Q: What does r2SCAN+rVV10 give for orthorhombic Ba2 Se3 Zn1 [Pnma, #62] (at 600 K)?
A: The lattice thermal conductivity is 0.83 W m-1 K-1, the isotopically pure lattice thermal conductivity is 0.84 W m-1 K-1, the lattice thermal conductivity at a grain size of 100 nm is 0.74 W m-1 K-1, the lattice heat diffusivity is 0.59 mm²/s, the CV per unit volume is 1.40 MJ/(m³ K) and the heat-capacity-weighted anharmonic phonon linewidth as a percentage of frequency is 4.2.